First-principles data

| compound | symmetry | functional | EFG tensor eigenvalue Vzz for Ge [×10²¹ V/m²] | (Vxx − Vyy)/Vzz at the Ge site | absolute value of the nuclear quadrupole coupling constant of germanium [MHz] | highest Ge NQR frequency [MHz] |
|---|---|---|---|---|---|---|
| Ba3Ge2B6O16 | P-1 | r²SCAN | -3.44 | 0.49 | 16.3 | 2.66 |